Calculated properties

[PBEsol+D3(BJ)] KNaSr2Cl6 (R3), +0.75% uniaxial strain along [11-20]: computed Eg^dir = 5.390 eV